Simulation summary

| compound | space group | system | theory | median phonon mean free path for heat conduction [nm] | median group velocity of heat-carrying phonons [km/s] | median lifetime of heat-carrying phonons [ps] |
|---|---|---|---|---|---|---|
| orthorhombic Sr₂ZnO₃ | Pnma, No. 62 | temp. 600 K | r2SCAN | 11 | 2.7 | 3.9 |
| La2ZnTi2O8 | P-4m2 | at 300 K | r2SCAN | 33 | 3.1 | 11 |
| orthorhombic CaCuO₂ | Cmmm, No. 65 | temp. 300 K | r2SCAN | 7.3 | 4.0 | 1.9 |
| monoclinic Ba₁₂FeSi₃S₂₀ | Pm, No. 6 | temp. 300 K | r2SCAN+rVV10 | 34 | 2.2 | 14 |
| monoclinic Sr₂ZnSbN | P2₁/m, No. 11 | temp. 300 K | r2SCAN+rVV10 | 25 | 2.2 | 11 |
| B-ditantalum pentoxide | - | temp. 300 K | r2SCAN | 45 | 2.6 | 15 |
| WC-type molybdenum monocarbide | - | temp. 600 K | r2SCAN | 140 | 4.8 | 28 |
| monoclinic TlSmW₂O₈ | C2/c, No. 15 | temp. 600 K | r2SCAN | 1.6 | 1.6 | 1.2 |
| rhombohedral CaCrTi(PO₄)₃ | R3c, No. 161 | temp. 300 K | r2SCAN+U | 2.8 | 2.5 | 1.3 |
| tetragonal ZnV₂O₄ | I4₁/a, No. 88 | temp. 600 K | r2SCAN+U | 63 | 3.6 | 15 |
| scheelite-type lithium scandium tetrafluoride | - | temp. 600 K | r2SCAN | 4.4 | 3.1 | 1.3 |
| Ba3Al10TiO20 | C2/m | at 300 K | r2SCAN | 60 | 3.2 | 18 |
| wolframite-type ScNbO4 | P2/c | at 600 K | r2SCAN | 9.0 | 3.4 | 2.3 |
| orthorhombic BaErCuSe₃ | Cmcm, No. 63 | temp. 300 K | r2SCAN+rVV10 | 26 | 1.8 | 14 |
| tetragonal AgCuIn₂S₄ | I-42m, No. 121 | temp. 300 K | r2SCAN | 51 | 1.9 | 27 |
| orthorhombic Ca₃GeO₄Cl₂ | Pnma, No. 62 | temp. 300 K | r2SCAN | 4.6 | 2.1 | 2.2 |